| formula | symmetry | functional | result |
|---|---|---|---|
| InVI4 | C2/m | r2SCAN+U+rVV10 | absolute value of eQV_zz/h at the vanadium nucleus 0.581 MHz; frequency of the uppermost V NQR line 0.124 MHz |
| CuCaN | P4/mmm | r2SCAN | absolute value of eQV_zz/h at the copper nucleus 51.5 MHz; frequency of the uppermost Cu NQR line 25.8 MHz; principal EFG component Vzz at the N site 3.96 ×10²¹ V/m²; N quadrupolar asymmetry parameter ηQ 0.00; absolute value of eQV_zz/h at the nitrogen nucleus 1.96 MHz; frequency of the uppermost N NQR line 1.47 MHz |
| CuTiZr | P4/mmm | r2SCAN | absolute value of eQV_zz/h at the titanium nucleus 1.71 MHz; frequency of the uppermost Ti NQR line 0.367 MHz |
| RbLiZrS3 | P21/m | r2SCAN | absolute value of eQV_zz/h at the lithium nucleus 0.021 MHz; frequency of the uppermost Li NQR line 0.011 MHz; principal EFG component Vzz at the Zr site -3.57 ×10²¹ V/m²; Zr quadrupolar asymmetry parameter ηQ 0.67; absolute value of eQV_zz/h at the zirconium nucleus 15.2 MHz; frequency of the uppermost Zr NQR line 4.25 MHz |
| In2Pt3As | Cmcm | r2SCAN | absolute value of eQV_zz/h at the arsenic nucleus 38.9 MHz; frequency of the uppermost As NQR line 20.8 MHz |
| IrCoSrP2 | I-4m2 | r2SCAN | absolute value of eQV_zz/h at the cobalt nucleus 35.3 MHz; frequency of the uppermost Co NQR line 7.57 MHz; principal EFG component Vzz at the P site -2.22 ×10²¹ V/m²; P quadrupolar asymmetry parameter ηQ 0.42 |
| CaGeF | R-3m | r2SCAN | absolute value of eQV_zz/h at the germanium nucleus 29.5 MHz; frequency of the uppermost Ge NQR line 4.92 MHz; principal EFG component Vzz at the F site -0.81 ×10²¹ V/m²; F quadrupolar asymmetry parameter ηQ 0.00 |
| magnesium fluorosulfate (MgS2O6F2) | P-3 | r2SCAN+rVV10 | absolute value of eQV_zz/h at the sulfur nucleus 13.5 MHz; frequency of the uppermost S NQR line 6.73 MHz; principal EFG component Vzz at the O site 13.5 ×10²¹ V/m²; O quadrupolar asymmetry parameter ηQ 0.16; absolute value of eQV_zz/h at the oxygen nucleus 8.38 MHz; frequency of the uppermost O NQR line 2.50 MHz |